Simulation summary

At the r²SCAN level, CdSn2As2 [R-3m] (+1.5% shear strain between [11-20] and [1-100]) shows a density of states within about 0.2 eV of the Fermi level of 0.267 states/eV per atom, an energy relative to the unstrained cell of 0.473 meV/atom and a shear stress of 0.429 GPa.
At the WC level, a sheet of LiC12 shows a density of states within about 0.2 eV of the Fermi level of 0.169 states/eV per atom.
At the HSE level, Zr5Si (zirconium silicide) [R32, #155] shows a density of states within about 0.2 eV of the Fermi level of 0.552 states/eV per atom.
According to PBEsol+D3, ordered Mg1.5Zn0.5Au [Cmmm, #65] (remark: doubtful: the k-mesh, or the interpolation on it, may be too coarse) has a density of states within about 0.2 eV of the Fermi level of 0.268 states/eV per atom.
At the r²SCAN level, a (100) slab of Ti2WGe2 (titanium tungsten germanide) [P4/mbm, #127] (13.2 Å film) shows a density of states within about 0.2 eV of the Fermi level of 0.598 states/eV per atom.
According to r²SCAN, Zn4Sb2S [I4/mmm] has a density of states within about 0.2 eV of the Fermi level of 0.347 states/eV per atom.
At the PBEsol+SOC level, intermetallic Mn2FeAl [P4/mmm, #123] shows a density of states within about 0.2 eV of the Fermi level of 0.788 states/eV per atom, a largest spin moment on one atom of 1.832 μB and a largest orbital moment on one atom, in size of 0.038 μB.
According to r²SCAN, intermetallic TiMo2Al2 [P4/mbm, #127] (-3.6% biaxial strain in the (110) plane, other dimensions held) has a density of states within about 0.2 eV of the Fermi level of 0.313 states/eV per atom, an energy relative to the unstrained cell of 59.22 meV/atom and a mean in-plane stress, positive in tension of -18.58 GPa.
At the r2SCAN+SOC level, Pb3SiGe4 [R3m, #160] shows a density of states within about 0.2 eV of the Fermi level of 0.273 states/eV per atom.
According to LDA+SOC, PdAuIn2 [P-3m1] has a density of states within about 0.2 eV of the Fermi level of 0.422 states/eV per atom and a mean Fermi velocity of 8.879 10⁵ m/s.
According to r2SCAN+rVV10, intermetallic Mg2La3In [P4/mmm, #123] (remark: doubtful: the average over energy may be far from the value at the Fermi level itself, and can even change the other way) has a density of states within about 0.2 eV of the Fermi level of 1.138 states/eV per atom.
According to r²SCAN, intermetallic Pd4SnBi [F-43m, #216] (on the lattice of Ag4SnBi) has a density of states within about 0.2 eV of the Fermi level of 1.063 states/eV per atom.
At the r²SCAN level, ZrIr7 [Fm-3m] shows a density of states within about 0.2 eV of the Fermi level of 0.700 states/eV per atom, a shear modulus (Hill average) of 194.1 GPa, a Young's modulus (Hill average) of 487.1 GPa, an elastic constant C11 of 531.0 GPa, an elastic constant C12 of 231.7 GPa and an elastic constant C44 of 230.9 GPa.
At the LAK level, intermetallic Ag2Zn [I4/mmm, #139] (+2.4% biaxial strain in the (100) plane, other dimensions held) shows a density of states within about 0.2 eV of the Fermi level of 0.276 states/eV per atom and a mean Fermi velocity of 11.86 10⁵ m/s.
At the r²SCAN level, the (110) surface of TaNi2Al [Fm-3m] (8.4 Å film) shows a density of states within about 0.2 eV of the Fermi level of 0.682 states/eV per atom.
According to PBEsol+U+SOC, Sr2MnO3 (strontium manganese oxide) [Immm, #71] has a density of states within about 0.2 eV of the Fermi level of 0.110 states/eV per atom, a largest spin moment on one atom of 3.703 μB and a largest orbital moment on one atom, in size of 0.005 μB.
At the DFT-LDA level, intermetallic CuAuSn [F-43m, #216] shows a density of states within about 0.2 eV of the Fermi level of 0.360 states/eV per atom and a mean Fermi velocity of 11.36 10⁵ m/s.
At the rSCAN level, D022 TaAl3 [I4/mmm] (-1.5% biaxial strain in the (100) plane) shows a density of states within about 0.2 eV of the Fermi level of 0.143 states/eV per atom.
According to HSE, intermetallic Mg3Zn2In (110) [P4/mmm, #123] (4.6 Å film) (remark: doubtful) has a density of states within about 0.2 eV of the Fermi level of 0.459 states/eV per atom.
At the r²SCAN level, Ta3NbC2N2 [P-6m2, #187] shows a density of states within about 0.2 eV of the Fermi level of 0.504 states/eV per atom.
At the DFT-LDA level, SrAg2Si2 (strontium silver silicide) [I4/mmm, #139] (-1% biaxial strain in the (001) plane) shows a density of states within about 0.2 eV of the Fermi level of 0.290 states/eV per atom.
At the vdW-DF-C09 level, LaZrAgN [Cmcm] (+1% biaxial strain in the (100) plane) shows a density of states within about 0.2 eV of the Fermi level of 0.630 states/eV per atom.
According to v2-sregTM, AgFeS2 [P63/mmc] (remark: doubtful) has a density of states within about 0.2 eV of the Fermi level of 0.882 states/eV per atom.
According to optB88-vdW, RuIr2Si2 (ruthenium iridium silicide) [P-3m1, #164] has a density of states within about 0.2 eV of the Fermi level of 0.565 states/eV per atom.
At the rVV10 level, Pd5SnSe2 (palladium tin selenide) [I4/mmm, #139] (+3% biaxial strain in the (001) plane, other dimensions held) shows a density of states within about 0.2 eV of the Fermi level of 0.565 states/eV per atom and a mean in-plane stress, positive in tension of 3.273 GPa.
According to r²SCAN, intermetallic Au3Ag4 [Immm, #71] has a density of states within about 0.2 eV of the Fermi level of 0.227 states/eV per atom.
At the OFR2 level, intermetallic Pd5Sn [C2/m, #12] (-3% biaxial strain in the (010) plane) shows a density of states within about 0.2 eV of the Fermi level of 0.598 states/eV per atom.
According to GGA-PBEsol, intermetallic VMnGa [I4mm, #107] (+0.75% uniaxial strain along [001]) has a density of states within about 0.2 eV of the Fermi level of 1.047 states/eV per atom, a mean Fermi velocity of 2.090 10⁵ m/s, an energy relative to the unstrained cell of 0.410 meV/atom and a uniaxial stress, positive in tension of 1.440 GPa.
According to GGA-PBEsol, intermetallic MnFe [P4/nmm, #129] (remark: doubtful) has a density of states within about 0.2 eV of the Fermi level of 1.318 states/eV per atom, a spin polarisation near the Fermi level of 48.61 % and a largest spin moment on one atom of 2.131 μB.
According to r²SCAN, MnP-type IrSi (+4.5% uniaxial strain along [010]) has a density of states within about 0.2 eV of the Fermi level of 0.490 states/eV per atom, an energy relative to the unstrained cell of 7.792 meV/atom and a uniaxial stress, positive in tension of 3.067 GPa.
According to HSE, δ-AuSn [P6_3/mmc, #194] has a density of states within about 0.2 eV of the Fermi level of 0.293 states/eV per atom and a mean Fermi velocity of 13.11 10⁵ m/s.
According to GGA-PBEsol, HfNiTi2Si4 (hafnium nickel titanium silicide) [Pm, #6] has a density of states within about 0.2 eV of the Fermi level of 0.574 states/eV per atom, a shear modulus (Hill average) of 57.75 GPa, a Young's modulus (Hill average) of 151.5 GPa, a Poisson's ratio (Hill average) of 0.311, a longitudinal speed of sound in a polycrystal of 5.803 km/s and a transverse speed of sound in a polycrystal of 3.037 km/s.